Compound & Space group & Theory & CIE 1976 lightness & Redness (a*) & Color parameter b* & C* \\
\hline
CrB4 & Immm & r²SCAN & 73 & 0.00 & -1 & 1 \\
Ca3PdAl3 & C2/m & r²SCAN & 85 & 0.00 & 5 & 5 \\
Au5In4Sn & I4/m, tetragonal & r²SCAN & 94 & -1 & -1 & 1 \\
YScRu2 & Fm-3m, cubic & r²SCAN & 72 & -6 & 6 & 9 \\
BaMgAl3 & I-4m2, tetragonal & r²SCAN & 79 & 2 & -4 & 4 \\
Y3Pd3Al8 & Immm, orthorhombic & r²SCAN & 79 & 3 & 3 & 4 \\
PdPt9Zn2 & P4/mmm, tetragonal & r²SCAN & 88 & -1 & 7 & 7 \\
ScPd9Ga2 & P4/mmm, tetragonal & r²SCAN & 82 & -2 & -5 & 5 \\
TaNbP & Pnma, orthorhombic & r²SCAN & 79 & 0.00 & 3 & 3 \\
Y2CoAl & P4/mmm, tetragonal & r²SCAN & 76 & 2 & -1 & 2 \\
Nb2NiRh & I4/mmm, tetragonal & r²SCAN & 85 & 1 & 7 & 7 \\
Pt2Au2Zn3 & C2/m, monoclinic & r²SCAN & 80 & -1 & 5 & 5 \\